First-principles data

According to mBEEF, gold cobalt oxide (AuCoO<sub>2</sub>) (R-3m, #166) has a unit cell volume (hexagonal axes, 12 atoms) of 130.7 Å³.

At the r²SCAN level, Ta2PtTi3 (R-3m) shows a unit cell volume (hexagonal axes) of 302.8 Å³ and a number of formula units Z of 3.

According to r²SCAN+rVV10, ScH<sub>2</sub>I<sub>3</sub> (P6<sub>3</sub>/mmc, #194) has a unit cell volume (12 atoms) of 397.9 Å³ and a volume per atom of 33.16 Å³.

At the r²SCAN level, Ni7B3 (P63mc) shows a unit cell volume (Z = 2) of 178.8 Å³.

At the r²SCAN+D3 level, Mg(OH)<sub>2</sub>·H<sub>2</sub>O (C2, #5) shows a unit cell volume (Z = 2) of 123.4 Å³ and a volume per atom of 7.710 Å³.

At the r²SCAN level, lanthanum cobalt boride (LaCo<sub>2</sub>B<sub>2</sub>) (I4/mmm, #139) shows a unit cell volume (10 atoms) of 131.7 Å³.

At the OFR2 level, intermetallic SrNi<sub>2</sub>GaAl (I-4m2, #119) shows a unit cell volume (Z = 2) of 172.9 Å³.

At the r²SCAN level, Hg<sub>2</sub>MgSeTe<sub>2</sub> (Immm, #71) shows a unit cell volume of 318.5 Å³ and a number of formula units Z of 2.

At the PBEsol level, intermetallic MoTa<sub>2</sub>W<sub>3</sub> (Amm2, #38) shows a unit cell volume of 193.8 Å³ and a number of formula units Z of 2.

According to LDA, cubic Al<sub>3</sub>Ti has a unit cell volume of 59.77 Å³, a number of formula units Z of 1 and a volume per atom of 14.94 Å³.

At the r²SCAN level, BaPd (Pm-3m) shows a unit cell volume (2 atoms) of 58.00 Å³ and a volume per atom of 29.00 Å³.

At the r²SCAN level, Suzuki-type CdNa<sub>6</sub>Cl<sub>8</sub> shows a unit cell volume (60 atoms) of 1411 Å³ and a volume per atom of 23.52 Å³.

According to PET-OMAD-S (machine-learned potential), indium gallium antimonide (InGa<sub>4</sub>Sb<sub>5</sub>) (R3m, #160) has a unit cell volume (hexagonal axes) of 891.3 Å³ and a number of formula units Z of 3.

At the PET-OMat-S (machine-learned potential) level, Sr<sub>3</sub>NAs (Pnma, #62) shows a unit cell volume (20 atoms) of 537.9 Å³ and a volume per atom of 26.90 Å³.

According to PET-OMAD-S (machine-learned potential), palladium rhodium selenide (PdRhSe<sub>3</sub>) (R-3, #148) has a unit cell volume (hexagonal axes, 30 atoms) of 573.2 Å³.

According to PBE, C15 Co<sub>2</sub>Ta has a unit cell volume (Z = 8) of 304.3 Å³.

At the PBEsol level, LiNa<sub>3</sub>K<sub>2</sub>Cs<sub>2</sub>Te<sub>4</sub> (Fmm2, #42) shows a unit cell volume (48 atoms) of 1716 Å³.

According to r²SCAN+U, magnesium manganese niobium oxide (Mg<sub>2</sub>MnNb<sub>2</sub>O<sub>8</sub>) (C2/c, #15) has a unit cell volume of 592.3 Å³, a number of atoms in the cell of 52 and a volume per atom of 11.39 Å³.

According to HSE06, intermetallic MgPd<sub>3</sub>Ag<sub>2</sub> (P-3m1, #164) has a unit cell volume (Z = 1) of 96.63 Å³.

At the r²SCAN level, Hf6NiSb2 (P-62m) shows a unit cell volume (9 atoms) of 184.4 Å³.

According to r²SCAN, HfZr3Mn4Rh4Ge4 (P-43m) has a unit cell volume of 233.3 Å³, a number of formula units Z of 1 and a volume per atom of 14.58 Å³.

At the r²SCAN+U level, vanadium oxide (VO) (Pbcm, #57) shows a unit cell volume of 79.76 Å³ and a number of formula units Z of 4.

According to r²SCAN, uranium plutonium nitride (UPuN<sub>2</sub>) (R-3m, #166) has a unit cell volume (hexagonal axes, Z = 3) of 179.3 Å³.

At the r²SCAN+rVV10 level, SnHg<sub>2</sub>SiAs<sub>4</sub> (I-4, #82) shows a unit cell volume of 414.1 Å³, a number of atoms in the cell of 16 and a volume per atom of 25.88 Å³.